Compound	Symmetry	Method	Result
SrIn2P2	R-3m	r2SCAN	unit cell volume (hexagonal axes) 396.8 Å³; number of formula units Z 3
H3PtRa	C2/c, monoclinic	r2SCAN+rVV10	cell volume (40 atoms) 632.8 Å³
Al4IrRh3	P4/mmm, tetragonal	MS2	unit-cell volume (8 atoms) 105.7 Å³
Cl2Ge2I2PtTe2	P-3m1, trigonal	rev-vdW-DF2	unit cell volume (Z = 1) 263.6 Å³
Cr7Ge	Pm-3, cubic	PET-OMat-S (machine-learned potential)	unit-cell volume (Z = 1) 94.72 Å³
MgCd2HgO4	R3m	r2SCAN	conventional cell volume (hexagonal axes) 368.9 Å³; number of formula units Z 3; volume per atom 15.37 Å³
rutile-type O2Zr	-	MACE-MPA-0+D3(BJ) (machine-learned potential)	volume of the conventional unit cell (6 atoms) 78.84 Å³; volume per atom 13.14 Å³
F4InTi	P-43m, cubic	PBE	cell volume V 140.4 Å³; number of atoms in the cell 6
CrSn12	Im-3, cubic	AM05	volume of the unit cell 660.6 Å³; number of atoms in the cell 26; volume per atom 25.41 Å³
CuSnSrZn2	Imm2, orthorhombic	PBEsol	conventional cell volume (10 atoms) 204.2 Å³; volume per atom 20.42 Å³
Hf3N8Zr5	R-3m, rhombohedral	LDA	conventional cell volume (hexagonal axes, 48 atoms) 548.2 Å³
CuPdRbS5	P21/m, monoclinic	r2SCAN+rVV10	volume of the unit cell (Z = 2) 344.8 Å³; volume per atom 21.55 Å³
NbPd2Zn	I4/mmm, tetragonal	r2SCAN	cell volume V 120.9 Å³; number of formula units Z 2; volume per atom 15.12 Å³
LaAlO3	R3m	PBE+D3(BJ)	volume of the unit cell (hexagonal axes, Z = 3) 202.4 Å³
As2Cr	P63/mmc, hexagonal	r2SCAN	unit cell volume 103.1 Å³; number of formula units Z 2
Mo2(SO4)3	R-3	r2SCAN	conventional cell volume (hexagonal axes) 1415 Å³; number of atoms in the cell 102
Zr2In2N	P-3m1	r2SCAN	volume of the conventional unit cell (Z = 1) 93.25 Å³
In2LaLuO6	R32, rhombohedral	MACE-MPA-0 (machine-learned potential)	unit cell volume (hexagonal axes) 416.0 Å³; number of atoms in the cell 30
MnSnTc2	Fm-3m, cubic	r2SCAN	volume of the conventional unit cell 246.7 Å³; number of atoms in the cell 16
Ba8HSb5	I-4, tetragonal	r2SCAN+rVV10	cell volume V (28 atoms) 1119 Å³
Co2Ni	I4/mmm, tetragonal	MEAM (force field)	conventional cell volume 66.07 Å³; number of atoms in the cell 6
As8Ga5In3	Amm2, orthorhombic	PET-OMAD-S (machine-learned potential)	volume of the unit cell 790.9 Å³; number of formula units Z 2
InLaMgZn2	I-4m2, tetragonal	PBEsol	unit cell volume 218.4 Å³; number of formula units Z 2; volume per atom 21.84 Å³
Cs2CaTa2O7	R-3m	HSE06	unit cell volume (hexagonal axes, Z = 3) 832.3 Å³
CdTe	P63/mmc, hexagonal	PBEsol	unit cell volume (4 atoms) 109.3 Å³
AuBa4	Pm-3m, cubic	PBEsol	volume of the conventional unit cell (5 atoms) 263.2 Å³
Ga6PSb5	Cm, monoclinic	PBE+D3	volume of the unit cell (24 atoms) 673.9 Å³
Ag3Al5	Fmm2, orthorhombic	PBEsol	volume of the unit cell 519.8 Å³; number of atoms in the cell 32
LaPd2Si3	P6/mmm, hexagonal	PBEsol	cell volume V (6 atoms) 101.4 Å³
W2NbMo5	C2/m	HSE06	unit cell volume 252.1 Å³; number of formula units Z 2
GeRu2Si	P4/mmm, tetragonal	r2SCAN	volume of the unit cell 52.00 Å³; number of atoms in the cell 4
schafarzikite (FeO4Sb2)	-	PBEsol	unit-cell volume (Z = 4) 415.8 Å³; volume per atom 14.85 Å³